compound  method  interface separation energy [J/m²]  shortest film–substrate distance [angstrom]  interface dipole barrier [eV]
Cmcm InVO4(001) on Fm-3m CsF(110)  r2SCAN+rVV10  1.21  2.00  1.84